According to DFT (r2SCAN), La2Cu3Ge [Fmmm] has a volume of 22 Å3/atom. According to r2SCAN+rVV10, C9H14N4O3 [Pc, #7] has a volume of 8 Å3/atom.